First-principles data

r²SCAN run on rhombohedral Ba3Mg2Al7 (R-3m, No. 166) finished: interband contribution to ε2 at 0.5 eV = 58, interband contribution to ε2 at 0.75 eV = 51, interband contribution to ε2 at 1 eV = 39, interband contribution to ε2 at 1.25 eV = 37, interband contribution to ε2 at 1.5 eV = 30, interband contribution to ε2 at 2 eV = 24
r²SCAN run on orthorhombic Pd2Au5Al (Pbam, No. 55) finished: interband contribution to ε2 at 0.5 eV = 121, interband contribution to ε2 at 0.75 eV = 57, interband contribution to ε2 at 1 eV = 36, interband contribution to ε2 at 1.25 eV = 22, interband contribution to ε2 at 1.5 eV = 15, interband contribution to ε2 at 2 eV = 11
r²SCAN run on monoclinic La3Pd2Ge4 (C2/m, No. 12) finished: interband contribution to ε2 at 3 eV = 12, interband contribution to ε2 at 5 eV = 9.0
r²SCAN run on triple perovskite NaBa3Os2O9 finished: interband contribution to ε2 at 0.5 eV = 1.0, interband contribution to ε2 at 0.75 eV = 0.20, interband contribution to ε2 at 1 eV = 0.54, interband contribution to ε2 at 1.25 eV = 1.6, interband contribution to ε2 at 1.5 eV = 4.5, interband contribution to ε2 at 2 eV = 2.4
r²SCAN run on tetragonal CaLa2Sn9 (P4/mmm, No. 123) finished: interband contribution to ε2 at 3 eV = 10, interband contribution to ε2 at 5 eV = 5.9
r²SCAN run on tetragonal SrPt2SbAs (P4/nmm, No. 129) finished: interband contribution to ε2 at 3 eV = 7.6, interband contribution to ε2 at 5 eV = 7.8
r2SCAN+rVV10 run on InTi3S6 (P-3m1) finished: interband contribution to ε2 at 0.5 eV = 6.3, interband contribution to ε2 at 0.75 eV = 16, interband contribution to ε2 at 1 eV = 15, interband contribution to ε2 at 1.25 eV = 9.7, interband contribution to ε2 at 1.5 eV = 10, interband contribution to ε2 at 2 eV = 16
r²SCAN run on orthorhombic ScCoAl4 (Cmcm, No. 63) finished: interband contribution to ε2 at 0.5 eV = 48, interband contribution to ε2 at 0.75 eV = 46, interband contribution to ε2 at 1 eV = 37, interband contribution to ε2 at 1.25 eV = 31, interband contribution to ε2 at 1.5 eV = 29, interband contribution to ε2 at 2 eV = 25
r²SCAN run on orthorhombic RuSi (Pnma, No. 62) finished: interband contribution to ε2 at 3 eV = 17, interband contribution to ε2 at 5 eV = 8.5
r²SCAN run on tetragonal Th2Tl (I4/mcm, No. 140) finished: interband contribution to ε2 at 0.5 eV = 108, interband contribution to ε2 at 0.75 eV = 66, interband contribution to ε2 at 1 eV = 50, interband contribution to ε2 at 1.25 eV = 40, interband contribution to ε2 at 1.5 eV = 33, interband contribution to ε2 at 2 eV = 27
r²SCAN run on tetragonal Mg4FeRh5 (P4/mmm, No. 123) finished: interband contribution to ε2 at 3 eV = 12, interband contribution to ε2 at 5 eV = 5.5
r²SCAN run on Sc3CuAu2In3 (P-62m) finished: interband contribution to ε2 at 0.5 eV = 8.2, interband contribution to ε2 at 0.75 eV = 17, interband contribution to ε2 at 1 eV = 62, interband contribution to ε2 at 1.25 eV = 42, interband contribution to ε2 at 1.5 eV = 27, interband contribution to ε2 at 2 eV = 21
r²SCAN run on Ta4Pd2N (Fd-3m) finished: interband contribution to ε2 at 0.5 eV = 69, interband contribution to ε2 at 0.75 eV = 50, interband contribution to ε2 at 1 eV = 37, interband contribution to ε2 at 1.25 eV = 31, interband contribution to ε2 at 1.5 eV = 29, interband contribution to ε2 at 2 eV = 24
r²SCAN run on BaGa2Sn4 (Cmmm) finished: interband contribution to ε2 at 0.5 eV = 104, interband contribution to ε2 at 0.75 eV = 73, interband contribution to ε2 at 1 eV = 49, interband contribution to ε2 at 1.25 eV = 36, interband contribution to ε2 at 1.5 eV = 25, interband contribution to ε2 at 2 eV = 18
r²SCAN run on monoclinic Sc8Co2Ru (C2/m, No. 12) finished: interband contribution to ε2 at 3 eV = 18, interband contribution to ε2 at 5 eV = 6.6
r²SCAN run on Fe5NiSi2 (P-4m2) finished: interband contribution to ε2 at 0.5 eV = 22, interband contribution to ε2 at 0.75 eV = 17, interband contribution to ε2 at 1 eV = 18, interband contribution to ε2 at 1.25 eV = 16, interband contribution to ε2 at 1.5 eV = 19, interband contribution to ε2 at 2 eV = 21
r2SCAN+rVV10 run on orthorhombic Tl2Cu2GeTe4 (Fmm2, No. 42) finished: interband contribution to ε2 at 3 eV = 15, interband contribution to ε2 at 5 eV = 9.2
r²SCAN run on monoclinic Cu2BS3 (Cc, No. 9) finished: interband contribution to ε2 at 3 eV = 0.16, interband contribution to ε2 at 5 eV = 8.1
r²SCAN run on orthorhombic YCo2SiC (Cmcm, No. 63) finished: interband contribution to ε2 at 0.5 eV = 29, interband contribution to ε2 at 0.75 eV = 18, interband contribution to ε2 at 1 eV = 27, interband contribution to ε2 at 1.25 eV = 25, interband contribution to ε2 at 1.5 eV = 19, interband contribution to ε2 at 2 eV = 23
r²SCAN run on orthorhombic Rh4ZnB3 (Pmmm, No. 47) finished: interband contribution to ε2 at 3 eV = 12, interband contribution to ε2 at 5 eV = 9.7
r²SCAN run on orthorhombic IrCu5Al6 (Immm, No. 71) finished: interband contribution to ε2 at 3 eV = 14, interband contribution to ε2 at 5 eV = 7.0
r²SCAN run on Pd6AgZn (P4/mmm) finished: interband contribution to ε2 at 3 eV = 8.5, interband contribution to ε2 at 5 eV = 5.1
r²SCAN run on CuInGa2 (Cmcm) finished: interband contribution to ε2 at 3 eV = 8.6, interband contribution to ε2 at 5 eV = 3.5
r²SCAN run on cubic NaPdH3 (Pm-3m, No. 221) finished: interband contribution to ε2 at 0.5 eV = 3.6, interband contribution to ε2 at 0.75 eV = 3.9, interband contribution to ε2 at 1 eV = 4.3, interband contribution to ε2 at 1.25 eV = 5.1, interband contribution to ε2 at 1.5 eV = 6.4, interband contribution to ε2 at 2 eV = 15
r²SCAN run on cubic La4Rh7P6 (Im-3m, No. 229) finished: interband contribution to ε2 at 0.5 eV = 54, interband contribution to ε2 at 0.75 eV = 53, interband contribution to ε2 at 1 eV = 34, interband contribution to ε2 at 1.25 eV = 22, interband contribution to ε2 at 1.5 eV = 17, interband contribution to ε2 at 2 eV = 18
r²SCAN run on tetragonal La2Pt4AgAl3 (P-4m2, No. 115) finished: interband contribution to ε2 at 3 eV = 11, interband contribution to ε2 at 5 eV = 7.4
r²SCAN run on cubic Zr6PtBi (Pm-3, No. 200) finished: interband contribution to ε2 at 0.5 eV = 83, interband contribution to ε2 at 0.75 eV = 58, interband contribution to ε2 at 1 eV = 53, interband contribution to ε2 at 1.25 eV = 50, interband contribution to ε2 at 1.5 eV = 53, interband contribution to ε2 at 2 eV = 24
r²SCAN run on LaRuSn3 (I4mm) finished: interband contribution to ε2 at 3 eV = 14, interband contribution to ε2 at 5 eV = 9.9
r²SCAN run on Pd6PtAg5 (Immm) finished: interband contribution to ε2 at 0.5 eV = 105, interband contribution to ε2 at 0.75 eV = 49, interband contribution to ε2 at 1 eV = 35, interband contribution to ε2 at 1.25 eV = 28, interband contribution to ε2 at 1.5 eV = 22, interband contribution to ε2 at 2 eV = 16
r²SCAN run on TiTaNbRh (F-43m) finished: interband contribution to ε2 at 3 eV = 17, interband contribution to ε2 at 5 eV = 13
r²SCAN run on tetragonal NiCu2Au (I4/mmm, No. 139) finished: interband contribution to ε2 at 3 eV = 10, interband contribution to ε2 at 5 eV = 5.3
r²SCAN run on rhombohedral Sc8CTe4Se3 (R-3m, No. 166) finished: interband contribution to ε2 at 0.5 eV = 30, interband contribution to ε2 at 0.75 eV = 27, interband contribution to ε2 at 1 eV = 18, interband contribution to ε2 at 1.25 eV = 12, interband contribution to ε2 at 1.5 eV = 12, interband contribution to ε2 at 2 eV = 6.8